First-principles data

With r2SCAN, we obtain for the (001) surface of Sc3Co2Si4 (C2/m) (ending in Si over Sc) an electron work function of 4.68 eV.

Calculations on Co₅Pd(101̄0) surface (P3̄m1) (4.4 Å film) with HISS (remark: doubtful: the cells may be in different spin or electronic states, so their differences needn't come from the stated change) yield an electron work function of 4.33 eV.

Calculations on Ti₃Nb₂Ru₅(1 1 0) surface (P4/mmm) (8.7 Å film) with HSE06 yield an electron work function of 4.59 eV.

With r2SCAN, we obtain for the (110) surface of W2B (I4/mcm) (ending in half a plane of W over 2 B) an electron work function of 4.08 eV.

Calculations on Ag₇Cu(1 1 0) surface (P4/mmm) (6.1 Å film) with r2SCAN yield an electron work function of 4.19 eV.

Calculations on the (01-18) surface of Sr2N (R-3m) with r2SCAN+rVV10 yield an electron work function of 2.68 eV.

Calculations on BaHg(2 2 1) surface (Pm3̄m) with r2SCAN yield an electron work function of 2.42 eV.

Calculations on a (110) film of SrFeN2 (about 9 Å thick (on the ordered crystal's own axes)) with SOGGA yield an electron work function of 2.07 eV.

Calculations on rhombohedral mercury(011̄5) surface with r2SCAN+rVV10 yield an electron work function of 4.28 eV. As measured, Hg (solid, R-3m) has a work function of 4.49 eV.

Calculations on NdMgSn(1 1 0) surface (I4/mmm) (terminated by Mg over NdSn) with r2SCAN yield an electron work function of 3.55 eV.

Calculations on the (001) surface of La3NiSi3 (Imm2) (ending in La over Si and Si) with r2SCAN yield an electron work function of 2.21 eV.

With r2SCAN, we obtain for tau-manganese aluminum(1 0 0) surface (P4/mmm) (terminated by a half-occupied layer of Mn over Al) an electron work function of 4.10 eV.

Calculations on Sc₆As₅Te(1 0 1̄) surface (C2/m) with r2SCAN+rVV10 yield an electron work function of 3.90 eV.

Calculations on La₃P₂Te(101̄0) surface (P3̄m1) (terminated by La (out of LaP) over P (out of LaP) and LaTe) with r2SCAN+rVV10 yield an electron work function of 2.34 eV.

With r2SCAN, we obtain for ScPd₇(1 1 2) surface (I4/mmm) an electron work function of 4.60 eV.

Calculations on the (103) surface of ThNi2Si2 (I4/mmm) (ending in Ni over Si) with r2SCAN yield an electron work function of 3.93 eV.

Calculations on LiCu₂Sn(112̄0) surface (P6₃/mmc) with r2SCAN yield an electron work function of 4.14 eV.

With r2SCAN, we obtain for Fe₃InGe₂(202̄1) surface (P6/mmm) an electron work function of 4.31 eV.

Calculations on Re₄As₅S₄(1 0 0) surface (F4̄3m) with r2SCAN+rVV10 yield an electron work function of 4.86 eV.

With optB86b-vdW, we obtain for Ti₂NbRu₆Al₃(101̄0) surface (P3̄m1) (11.1 Å film) an electron work function of 4.39 eV.

With r2SCAN, we obtain for Ba₅Mg₁₈Si₁₃(213̄0) surface (P6̄2m) (terminated by BaMg over Si) an electron work function of 3.24 eV.

With r2SCAN+rVV10, we obtain for the (112) surface of BaCuAgSb2 (P4/nmm) (ending in Cu over Sb) an electron work function of 4.05 eV.

With r2SCAN, we obtain for ScCoGe₃(0 2 1) surface (Cmmm) (no spin) an electron work function of 4.17 eV.

With r2SCAN+D3(BJ)-ATM, we obtain for a sheet of NbTi2Mo2S10 (Cm) (1 layer) an electron work function of 6.18 eV.

With r2SCAN, we obtain for dysprosium chromate zircon(1 0 1) surface (terminated by Dy over O) an electron work function of 3.35 eV.

Calculations on V₅GaGe₂(1 0 1) surface (I4/mcm) (10.6 Å film) with PBEsol yield an electron work function of 4.40 eV.

Calculations on Zr₅Sn₃Se(0001) surface (P6₃/mcm) (terminated by a half-occupied layer of Zr₂Se over Zr₃Sn₃) with r2SCAN yield an electron work function of 3.49 eV.

With r2SCAN, we obtain for LuSn₂(0 0 1) surface (Cmcm) (terminated by LuSn₂ over LuSn₂) an electron work function of 3.93 eV.

Calculations on NiFe(PO₄)₂(011̄2) surface (R3) (terminated by O over O and O) with r2SCAN yield an electron work function of 8.19 eV.

Calculations on FeRhPdZn(1 1 0) surface (F4̄3m) (6.3 Å film) with PBEsol yield an electron work function of 4.84 eV.

Calculations on TlSnTe₂(101̄2) surface (P3̄m1) with r2SCAN+rVV10 yield an electron work function of 4.61 eV.

Calculations on RhAl₃(0001) surface (P6₃/mmc) (7.7 Å film) with r2SCAN+rVV10 yield an electron work function of 3.74 eV.